First-principles data

Sc₂GeMoO₈ (I-4) was studied in GGA-PBEsol, where its unit cell volume (Z = 2) equals 249.8 Å³.

Within GGA-PBEsol, In₃BP₃Sb (Amm2) is found to have a unit cell volume of 373.4 Å³, a number of formula units Z of 2 and a volume per atom of 23.34 Å³.

CsPbIrH₆ (P3m1) was studied in GGA-PBEsol, where its unit cell volume (Z = 1) equals 135.1 Å³.

Within HSE06, BaAgS₂ (C2/m) is found to have a unit cell volume (Z = 4) of 415.7 Å³.